DFT results

formula	symmetry	method	result
TiRhPdPt	Pmmm	DFT (r2SCAN)	C44 143 GPa; C55 139 GPa; C66 140 GPa
Sm₄Fe₃B₆	C2/m, no. 12	DFT (r2SCAN)	C46 -2.8 GPa
Ba3SiF	C2/m	r2SCAN+rVV10	C44 12.6 GPa; C55 5.9 GPa; C66 13.6 GPa; C15 -2.2 GPa; C25 3.6 GPa; C35 0.5 GPa
beta-BaV₂(P₂O₇)₂	-	r2SCAN+U	C24 6.4 GPa; C25 2.6 GPa; C26 -11.2 GPa; C34 -1.8 GPa; C35 1.9 GPa; C36 -8.3 GPa